When Ni5Mn in Cmmm is calculated with r²SCAN, the total spin moment per formula unit is 7.00 μB.

We ran r²SCAN on CuMg2 in Fddd and found that its net magnetic moment is 0.00 μB/formula unit.